Calculated properties

Crystal  Symmetry  Functional  Mean E<sub>vac</sub> for a set of vacancies [eV]
FeCoGe4  I422  r²SCAN  0.60
FeGe2  I4/mcm  r²SCAN  1.29
Zr<sub>3</sub>Ge<sub>2</sub>  P4/mbm  r²SCAN  2.39
Nb2Cu2GeSi  P4mm  r²SCAN  1.76